Computed values

The point defect Cl_{O} in TiSn2O4 (P4_2/mbc, No. 135) (site 8h at 0.1 0.62 0, in the growth that favours it most) was studied in r2SCAN with HSE06 band edges, where its formation energy with Fermi level in mid gap equals 1.22 eV.